First-principles data

Formula, Space group, Functional, Result
Hf2CN, P4/mmm, GGA-PBE, unit cell volume (4 atoms) 48.66 Å³
ScAgSe2, P3m1, HSE06 hybrid DFT, unit cell volume (Z = 1) 95.92 Å³
AuInO2, P63/mmc, GGA-PBE, unit cell volume 124.6 Å³; number of formula units Z 2
W9InAs2, P4/mmm, r2SCAN meta-GGA, unit cell volume (Z = 1) 204.4 Å³
LiMnSi2O6, C2/c, r2SCAN+U, unit cell volume 419.6 Å³; number of atoms in the cell 40; volume per atom 10.49 Å³
Si3As4, P-43m, DFT-LDA, unit cell volume (7 atoms) 145.1 Å³
SnSi4Ge5, R3m, GGA-PBE, unit cell volume (hexagonal axes) 702.2 Å³; number of atoms in the cell 30; volume per atom 23.41 Å³
CsYCdCl6, P312, r2SCAN meta-GGA, unit cell volume 317.7 Å³; number of formula units Z 1